DFT results

formula; space group; system; method; result
FeHfCl6; P-31c; -; r2SCAN+U+rVV10; "mass per unit volume 3.74 g/cc; E_compound − E_competing phases -13 meV per atom"
BaBe₃O₄; P-62c, No. 190; -; r2SCAN; ΔE_f -2.94 eV per atom
ScFeCl₆; -; 2D sheet; PBEsol; maximum spin magnetic moment on a single atom 3.843 Bohr magnetons
CoZnGe; P4/nmm, No. 129; -; r2SCAN; ΔE_f -0.05 eV per atom
AgRu₃; I4/mmm, No. 139; -; PET-OMat-S (machine-learned potential); frequency of the lowest Γ-point optical mode (negative values denote imaginary frequencies) 108.2 cm⁻¹
CsLiCd₂Bi₂; P-3m1, No. 164; temperature: 300; r2SCAN; S (undoped, 300 K, both scattering models in agreement) -48 μV/K
Cs₃TlCl₄; R3m, No. 160; -; r2SCAN; "mass per unit volume 3.75 g/cc; E_compound − E_competing phases 11 meV per atom; atomization energy per atom 3.13 eV per atom"
TlAsTe₂; P2₁, No. 4; -; HSE06; calculated min. direct gap 0.47 eV
Ba₂HfTiO₆; Fm-3m, No. 225; -; HSE06; "calculated min. direct gap 4.03 eV; mass per unit volume 7.34 g/cc; E_compound − E_competing phases 5 meV per atom"
NaLu(SO4)2; P21/m; -; HSE06; calculated min. direct gap 7.93 eV
Li₇Tl; Fm-3m, No. 225; -; r2SCAN; "mass per unit volume 2.72 g/cc; E_compound − E_competing phases 26 meV per atom; atomization energy per atom 1.76 eV per atom; total DOS at the Fermi energy 0.40 per eV per atom"
CaAu2Al; P63/mmc; -; r2SCAN+rVV10; atomic volume 20.4 Å³ per atom
TiCuAl₂; P-6m2, No. 187; -; PET-MAD-S 1.6 (machine-learned potential); "Voigt–Reuss–Hill shear modulus 57.38 GPa; Hill Young's modulus E_H 144.6 GPa; C11 142.8 GPa; C12 64.22 GPa; C13 72.01 GPa; C33 219.4 GPa"
SrZn₂As₂; P-3m1, No. 164; -; r2SCAN+rVV10; "frequency of the lowest Γ-point optical mode 66 cm⁻¹; maximum phonon frequency ω_max at Γ (with NAC) 232 cm⁻¹"
CsOsCl₃; P6₃/mmc, No. 194; -; r2SCAN; atomic volume 27.6 Å³ per atom
LaZrN₂; P6₃/mmc, No. 194; -; PBEsol; electron-phonon resistivity at 300 K 20.2 uOhm cm